First-principles data

Crystal & Symmetry & Functional & Result \\
\hline
CsRb2TcBr8 & P2/m & r2SCAN+rVV10 & energy above hull 53 meV/atom; cohesive energy 3.04 eV/atom; states at Fermi level 0.001 per eV per atom; unenhanced Sommerfeld coefficient 0.05 mJ/(mol K²); density 4.32 g/cm³ \\
Ca3MgNi & C2/m & r2SCAN meta-GGA & energy above hull 53 meV/atom; cohesive energy 2.56 eV/atom; states at Fermi level 0.83 per eV per atom; unenhanced Sommerfeld coefficient 9.75 mJ/(mol K²); density 2.19 g/cm³ \\
Cr$_{3}$CoAs$_{4}$ & #10 & r2SCAN meta-GGA & energy above hull 37 meV/atom; cohesive energy 3.65 eV/atom; states at Fermi level 0.39 per eV per atom; unenhanced Sommerfeld coefficient 7.44 mJ/(mol K²); density 6.70 g/cm³ \\
SrCaAu4Sn2 & R-3m & r2SCAN meta-GGA & energy above hull 84 meV/atom; cohesive energy 3.58 eV/atom; states at Fermi level 0.35 per eV per atom; unenhanced Sommerfeld coefficient 6.64 mJ/(mol K²); density 10.37 g/cm³; formation energy with spin-orbit coupling -0.558 eV/atom \\
Nb$_{12}$NiGa$_{3}$ & #47 & r2SCAN meta-GGA & energy above hull 48 meV/atom; cohesive energy 5.84 eV/atom; states at Fermi level 1.14 per eV per atom; unenhanced Sommerfeld coefficient 42.9 mJ/(mol K²); density 8.46 g/cm³ \\
Ru$_{2}$PdPt$_{8}$ & #12 & r2SCAN meta-GGA & energy above hull 10 meV/atom; cohesive energy 5.66 eV/atom; states at Fermi level 1.24 per eV per atom; unenhanced Sommerfeld coefficient 32.1 mJ/(mol K²); density 18.89 g/cm³; formation energy with spin-orbit coupling -0.014 eV/atom \\
Sc3CuIn3Si2 & P-62m & r2SCAN meta-GGA & energy above hull 138 meV/atom; cohesive energy 4.08 eV/atom; states at Fermi level 0.47 per eV per atom; unenhanced Sommerfeld coefficient 9.99 mJ/(mol K²); density 5.77 g/cm³ \\
Rh$_{6}$IrZn & #12 & r2SCAN meta-GGA & energy above hull 22 meV/atom; cohesive energy 5.25 eV/atom; states at Fermi level 0.99 per eV per atom; unenhanced Sommerfeld coefficient 18.64 mJ/(mol K²); density 13.22 g/cm³; formation energy with spin-orbit coupling -0.104 eV/atom \\
Ag$_{3}$Mn$_{2}$Cl$_{8}$ & #12 & r2SCAN+U+rVV10 & energy above hull 41 meV/atom; states at Fermi level 0.38 per eV per atom; unenhanced Sommerfeld coefficient 11.6 mJ/(mol K²); density 4.04 g/cm³ \\
LiEu$_{2}$ & #139 & r2SCAN meta-GGA & energy above hull 9 meV/atom; cohesive energy 1.97 eV/atom; states at Fermi level 1.12 per eV per atom; unenhanced Sommerfeld coefficient 7.92 mJ/(mol K²); density 4.80 g/cm³ \\
Ca$_{4}$Mg$_{2}$Ag$_{5}$ & #72 & r2SCAN meta-GGA & energy above hull 52 meV/atom; cohesive energy 2.60 eV/atom; states at Fermi level 0.52 per eV per atom; unenhanced Sommerfeld coefficient 13.4 mJ/(mol K²); density 4.71 g/cm³ \\
ScPdAg$_{2}$ & #216 & r2SCAN meta-GGA & energy above hull 80 meV/atom; cohesive energy 3.85 eV/atom; states at Fermi level 0.49 per eV per atom; unenhanced Sommerfeld coefficient 4.60 mJ/(mol K²); density 8.73 g/cm³ \\
AuSn$_{3}$Se$_{4}$ & #139 & r2SCAN+rVV10 & energy above hull 117 meV/atom; cohesive energy 3.42 eV/atom; states at Fermi level 0.31 per eV per atom; unenhanced Sommerfeld coefficient 5.92 mJ/(mol K²); density 7.35 g/cm³; formation energy with spin-orbit coupling -0.273 eV/atom \\
Mg$_{3}$RuO$_{6}$ & #148 & r2SCAN meta-GGA & energy above hull 59 meV/atom; cohesive energy 4.96 eV/atom; states at Fermi level 0.31 per eV per atom; unenhanced Sommerfeld coefficient 7.3 mJ/(mol K²); density 4.20 g/cm³ \\
Co5IrAl6 & Cmmm & r2SCAN meta-GGA & energy above hull 12 meV/atom; cohesive energy 4.98 eV/atom; states at Fermi level 0.17 per eV per atom; unenhanced Sommerfeld coefficient 4.7 mJ/(mol K²); density 7.60 g/cm³; formation energy with spin-orbit coupling -0.615 eV/atom \\
BaAu$_{4}$Sn & #63 & r2SCAN meta-GGA & energy above hull 88 meV/atom; cohesive energy 3.59 eV/atom; states at Fermi level 0.20 per eV per atom; unenhanced Sommerfeld coefficient 2.88 mJ/(mol K²); density 11.35 g/cm³; formation energy with spin-orbit coupling -0.405 eV/atom \\
Zr$_{6}$Pd$_{5}$Zn & #2 & r2SCAN meta-GGA & energy above hull 61 meV/atom; cohesive energy 5.24 eV/atom; states at Fermi level 0.76 per eV per atom; unenhanced Sommerfeld coefficient 21.4 mJ/(mol K²); density 8.48 g/cm³ \\
Pd5Au2Bi & I4/mmm & r2SCAN meta-GGA & energy above hull 0.0 meV/atom; cohesive energy 3.89 eV/atom; states at Fermi level 0.51 per eV per atom; unenhanced Sommerfeld coefficient 9.60 mJ/(mol K²); density 14.16 g/cm³; formation energy with spin-orbit coupling -0.164 eV/atom \\
CoRh$_{2}$F$_{11}$ & #45 & r2SCAN+U+rVV10 & energy above hull 114 meV/atom; states at Fermi level 0.57 per eV per atom; unenhanced Sommerfeld coefficient 18.9 mJ/(mol K²); density 4.60 g/cm³ \\
CrPt$_{12}$Sn$_{3}$ & #123 & r2SCAN meta-GGA & energy above hull 16 meV/atom; cohesive energy 5.45 eV/atom; states at Fermi level 0.76 per eV per atom; unenhanced Sommerfeld coefficient 28.6 mJ/(mol K²); density 17.89 g/cm³; formation energy with spin-orbit coupling -0.329 eV/atom \\
Ba$_{3}$Sr$_{3}$Zn$_{2}$In & #189 & r2SCAN meta-GGA & energy above hull 41 meV/atom; cohesive energy 2.08 eV/atom; states at Fermi level 0.45 per eV per atom; unenhanced Sommerfeld coefficient 9.54 mJ/(mol K²); density 4.13 g/cm³ \\
HfPd$_{4}$Zn$_{2}$Ga & #123 & r2SCAN meta-GGA & energy above hull 65 meV/atom; cohesive energy 4.19 eV/atom; states at Fermi level 0.45 per eV per atom; unenhanced Sommerfeld coefficient 8.48 mJ/(mol K²); density 11.05 g/cm³; formation energy with spin-orbit coupling -0.621 eV/atom \\
Sr$_{2}$NiAgSn$_{4}$ & #38 & r2SCAN meta-GGA & energy above hull 11 meV/atom; cohesive energy 3.51 eV/atom; states at Fermi level 0.40 per eV per atom; unenhanced Sommerfeld coefficient 7.52 mJ/(mol K²); density 6.50 g/cm³; formation energy with spin-orbit coupling -0.487 eV/atom \\
Sr2Ir4GaSn3 & P-4m2 & r2SCAN meta-GGA & energy above hull 23 meV/atom; cohesive energy 5.01 eV/atom; states at Fermi level 0.42 per eV per atom; unenhanced Sommerfeld coefficient 10.0 mJ/(mol K²); density 10.59 g/cm³; formation energy with spin-orbit coupling -0.517 eV/atom \\